When LiNbO3-type NiTiO3 is calculated with PET-OMat-S (machine-learned potential) (remark: not the ground state), the unit cell volume (hexagonal axes) is 311.5 Å³ and the number of atoms in the cell is 30.

We ran r2SCAN meta-GGA on rhombohedral MgZrB2O6 [R-3] and found that its unit cell volume (hexagonal axes, 30 atoms) is 296.7 Å³ and its volume per atom is 9.890 Å³.

When tetragonal Ti-Fe-Ni compound Ti5Fe4Ni [P4/mmm] is calculated with r2SCAN meta-GGA, the unit cell volume is 128.0 Å³ and the number of atoms in the cell is 10.

We ran SevenNet-0+D3(BJ) (machine-learned potential) on Mg4HgZnO6 [C2/m] and found that its unit cell volume (24 atoms) is 250.1 Å³.

We ran r2SCAN meta-GGA on Fe6Co2Rh3Ga [P2/m] and found that its unit cell volume (12 atoms) is 151.2 Å³.

We ran DFT (PBEsol) on monoclinic GaAgOS [P2_1/c] and found that its unit cell volume (16 atoms) is 284.7 Å³ and its volume per atom is 17.79 Å³.

When monoclinic Y-Mg-Zn compound Y3Mg2Zn2 [C2/m] is calculated with r2SCAN meta-GGA, the unit cell volume (Z = 2) is 336.1 Å³.

We ran r2SCAN meta-GGA on tetragonal magnesium ruthenium sulfide MgRu2S3 [I4/mmm] and found that its unit cell volume (12 atoms) is 232.9 Å³ and its volume per atom is 19.41 Å³.

When eulytite-type Bi4Ge3O12 is calculated with HSE06 hybrid DFT, the unit cell volume is 1192 Å³ and the number of atoms in the cell is 76.

When tetragonal tin zinc sulfide SnZnS2 [P4/mmm] is calculated with DFT-LDA, the unit cell volume is 77.40 Å³ and the number of atoms in the cell is 4.

When orthorhombic Ni-Rh-Cu compound NiRhCu14 [Amm2] is calculated with r2SCAN meta-GGA, the unit cell volume is 369.9 Å³ and the number of formula units Z is 2.

When tetragonal Ni8B3C [P422] is calculated with BEEF-vdW, the unit cell volume (12 atoms) is 106.1 Å³.

We ran r2SCAN meta-GGA on rhombohedral La-Co-Al compound La2Co15Al2 [R-3m] and found that its unit cell volume (hexagonal axes, Z = 3) is 763.8 Å³.

We ran DFT (PBEsol) on Hf3SnC2 [P63/mmc] and found that its unit cell volume is 184.5 Å³ and its number of atoms in the cell is 12.

We ran PET-MAD-S 1.6 (machine-learned potential) on tetragonal lanthanum iron phosphide LaFe2P2 [I4/mmm] and found that its unit cell volume is 160.3 Å³ and its number of formula units Z is 2.

We ran r2SCAN meta-GGA on orthorhombic HgSCN [Pnnm] and found that its unit cell volume (Z = 4) is 358.6 Å³.